Computed values

We ran r2SCAN on Pd9PtIn2 [No. 123] and found that its 450 nm reflectance is 60 %, its 550 nm reflectance is 62 %, its 633 nm reflectance is 66 % and its 650 nm reflectance is 67 %.

We ran r2SCAN on the (001) facet of Rh3P2 [No. 115] (Rh termination above P) and found that its γ_surf is 1.86 J m⁻².

When KYTe2 [R3m] is calculated with r2SCAN, the softest optical mode frequency at q = 0 (negative if unstable) is 85.42 1/cm, the isotropic average of the lattice thermal conductivity tensor at 300 K is 2.917 W m⁻¹ K⁻¹, the 300 K lattice thermal conductivity (LTC) transverse to the c axis is 3.610 W m⁻¹ K⁻¹, the lattice thermal conductivity κL along c at 300 K is 1.533 W m⁻¹ K⁻¹ and the mean κ_lat of the monoisotopic crystal at T = 300 K is 2.965 W m⁻¹ K⁻¹.

When 4H-barium manganite is calculated with r2SCAN, the ΔEf is -2.61 eV/atom.

We ran r2SCAN on Pd5Pt2Zn4 [C2/m] and found that its Drude plasma frequency is 4.76 eV, its vF,rms is 5.89 ×10⁵ m/s, its resistivity–mean free path product (ρλ) is 13.8 ×10⁻¹⁶ Ω m², its minimum plasma energy ħω_p is 3.88 eV, its max. plasma freq. is 5.33 eV and its resistivity × MFP along the best axis is 11.2 ×10⁻¹⁶ Ω m².

We ran r2SCAN on Sc7Rh2Te2 [No. 44] and found that its rhodium electric field gradient (Vzz) is 13.9 ×10²¹ V/m² and its asymmetry parameter of the electric field gradient at Rh is 0.51.

We ran r²SCAN+rVV10 on Ba2Pd2Bi3 [No. 63] and found that its unscreened free-electron (Drude) plasma energy is 2.26 eV, its smallest eigenvalue of the unscreened plasma frequency tensor is 1.60 eV, its energy of the lowest plasmon mode is 11.41 eV, its solar absorptivity of the opaque material is 50 %, its luminous transmittance T_lum for a 10 nm thin film is 35 % and its width of the hyperbolic region is 0.00 eV.

When ordered W0.5Mo0.5MnP2 [No. 187] is calculated with r2SCAN, the partial DOS of W 5d states at EF per eV and W atom is 0.48, the partial DOS of Mo 4d states at EF per eV and Mo atom is 0.51, the partial DOS of Mn 3d states at EF per eV and Mn atom is 0.85 and the partial DOS of P 3p states at EF per eV and P atom is 0.11.

When Ag2CdSnSe2S2 [No. 42] is calculated with r²SCAN+rVV10, the number of electrons in occupied 5p states per Sn atom is 2.0, the number of electrons in occupied 4p states per Se atom is 4.8, the selenium 4p band centre (filled states only, valence band top at zero) is -2.83 eV, the number of electrons in occupied 3p states per S atom is 4.9 and the sulfur 3p band centre (filled states only, valence band top at zero) is -3.29 eV.

We ran r2SCAN on HfTaV4 [No. 216] and found that its hafnium electric field gradient (Vzz) is 0.00 ×10²¹ V/m², its tantalum electric field gradient (Vzz) is 0.00 ×10²¹ V/m², its vanadium electric field gradient (Vzz) is 2.25 ×10²¹ V/m², its asymmetry parameter of the electric field gradient at V is 0.00, its V quadrupolar coupling magnitude is 2.83 MHz and its frequency of the uppermost V NQR line is 0.606 MHz.

When HgZn3S3Te [R3m] (-1.6% biaxial strain in the (0001) plane) is calculated with r2SCAN, the cell volume per atom is 22.5 Å^3/atom.

When La4In5S13 [Pbam] is calculated with r2SCAN, the ΔEf is -1.54 eV/atom.

When valence-band holes in ordered Hg0.4Cd0.6Se0.2S0.8 [No. 119] is calculated with r²SCAN+SOC (remark: The undoped crystal's own electrons and holes change the coefficient by 10 μV/K or more up to 10¹⁸ per cm³ at 600 K and up to 10¹⁹ at 900 K, and the second set's often at heavier doping and lower temperature too. Those values, of which some even have their sign reversed, hang on the gap, and on giving electrons and holes the same relaxation time. r2SCAN usually makes a gap too narrow), the thermopower S with 1e+18 carriers/cm³ at 900 K is -159 μV/K, the thermopower S with 1e+19 carriers/cm³ at 900 K is 353 μV/K, the thermopower S with 1e+20 carriers/cm³ at 900 K is 308 μV/K and the thermopower S with 1e+21 carriers/cm³ at 900 K is 123 μV/K.

We ran r2SCAN on SrCu2GeSi [No. 107] and found that its electronic density of states near the Fermi level (within about 0.2 eV) is 0.307 states/eV per atom, its direction-averaged Drude plasma frequency is 5.847 eV, its ωp (basal plane) is 5.404 eV, its intraband plasma frequency ωp (E ∥ c) is 6.645 eV, its ρ0λ averaged over transport directions is 12.68 10⁻¹⁶ Ω m² and its ρ0λ within the basal plane is 14.30 10⁻¹⁶ Ω m².

When the Si 2p3/2 core level of Cu2SiS3 [No. 36] is calculated with HSE06, the binding energy relative to the valence band maximum is 100.96 eV.

We ran r2SCAN on Sc23MoSe24S24 [P1] and found that its ρ is 4.08 g cm⁻³, its energy relative to competing phases is 91 meV atom⁻¹ and its cohesive energy is 4.83 eV/atom.

We ran r²SCAN+U+rVV10 on C2H18CoN2O12S2 [No. 2] and found that its site-projected magnetic moment of Co is 2.65 Bohr magnetons.

When K3TeCl [No. 11] is calculated with HSE06, the calculated Eg is 2.31 eV.

When K2AuBr2Cl2 [No. 65] is calculated with PBEsol (remark: without LO-TO splitting), the highest optical phonon frequency at Γ is 266 1/cm.

We ran r²SCAN+rVV10 on C2H8N10O4 [No. 14] and found that its number of electrons in occupied 2p states per N atom is 3.0 and its nitrogen 2p band centre (filled states only, valence band top at zero) is -5.13 eV.

When Cu5InTe [No. 123] is calculated with HSE06, the softest optical mode frequency at q = 0 (negative if unstable) is 73.08 1/cm.

We ran r²SCAN+U on AcCo2PaO6 [R-3] and found that its NN Co–O separation is 2.05 Å, its NN Pa–O separation is 2.19 Å and its NN Ac–O separation is 2.53 Å.

When the (001) surface of LaAl3O6 [C2/c] (8.2 Å film) is calculated with HSE06, the γ_surf is 1.63 J m⁻².

We ran r2SCAN on HfTiAl2 [P4/mmm] (+4.5% shear strain between [001] and [110]) and found that its electronic density of states near the Fermi level (within about 0.2 eV) is 0.722 states/eV per atom, its mean Fermi velocity ⟨vF⟩ is 4.527 10⁵ m/s, its strain energy per atom is 12.80 meV atom⁻¹ and its shear stress σs is 5.226 GPa.